DFT-r2SCAN run on Hf5O2N5 in Cm finished: interband ε2 at 0.5 eV = 7.0, interband ε2 at 0.75 eV = 4.2, interband ε2 at 1 eV = 2.7, interband ε2 at 1.25 eV = 1.8, interband ε2 at 1.5 eV = 2.4, interband ε2 at 2 eV = 3.2
DFT-r2SCAN run on Ca2Ir4GaSi3 in #115 finished: interband ε2 at 3 eV = 11, interband ε2 at 5 eV = 5.9
DFT-r2SCAN run on Hf2Al3Si2 in C2/m finished: interband ε2 at 0.5 eV = 82, interband ε2 at 0.75 eV = 55, interband ε2 at 1 eV = 37, interband ε2 at 1.25 eV = 31, interband ε2 at 1.5 eV = 25, interband ε2 at 2 eV = 23
DFT-r2SCAN run on SrLaGaGe in #38 finished: interband ε2 at 0.5 eV = 16, interband ε2 at 0.75 eV = 23, interband ε2 at 1 eV = 17, interband ε2 at 1.25 eV = 17, interband ε2 at 1.5 eV = 17, interband ε2 at 2 eV = 15